Computed values

rhombohedral Rb3B6O10Cl (space group No. 160) by r²SCAN shifted to the HSE06 gap => onset of direct absorption at 1 per μm 6.91 eV, calculated onset above band gap 0.05 eV, onset of direct absorption at 10 per μm 7.95 eV, direct absorption at 589 nm 0.00 per μm, efficiency of an ideal solar cell 0.5 μm thick by direct absorption 0.0 %
monoclinic ThK2O3 (space group No. 12) by r²SCAN shifted to the HSE06 gap => onset of direct absorption at 1 per μm 5.60 eV, calculated onset above band gap 0.34 eV, onset of direct absorption at 10 per μm 6.17 eV, direct absorption at 589 nm 0.00 per μm, efficiency of an ideal solar cell 0.5 μm thick by direct absorption 0.0 %
hexagonal LaS3H3 (space group No. 176) by r²SCAN shifted to the HSE06 gap => onset of direct absorption at 1 per μm 3.99 eV, calculated onset above band gap 0.60 eV, onset of direct absorption at 10 per μm 4.32 eV, direct absorption at 589 nm 0.00 per μm, efficiency of an ideal solar cell 0.5 μm thick by direct absorption 0.1 %
monoclinic HgPbBaO2Br2 (space group No. 8) by r²SCAN+rVV10 shifted to the HSE06 gap => onset of direct absorption at 1 per μm 3.88 eV, calculated onset above band gap 0.02 eV, onset of direct absorption at 10 per μm 4.37 eV, direct absorption at 589 nm 0.00 per μm, efficiency of an ideal solar cell 0.5 μm thick by direct absorption 0.1 %